crystal	symmetry	theory	result
orthorhombic SnBrF	Pna2_1, no. 33	r2SCAN+rVV10	cell volume 279.5 Å³; number of atoms in the cell 12
Hf	P6/mmm	r2SCAN meta-GGA	cell volume (3 atoms) 66.16 Å³; volume per atom 22.05 Å³
orthorhombic CaFe2F6	Fddd, no. 70	r2SCAN+U	cell volume 982.1 Å³; number of formula units Z 8
RbNaTe	F-43m	DFT (PBEsol)	cell volume 500.7 Å³; number of atoms in the cell 12